According to r2SCAN+rVV10 with HSE06 band edges, orthorhombic Sc2S3 (001) with a TaN (10-11) [P-62m] overlayer (remark: this method failed a lab check: a barrier's change between two metals on one substrate) has a Schottky barrier height for electrons of 0.23 eV and a Schottky barrier height for holes of 1.70 eV.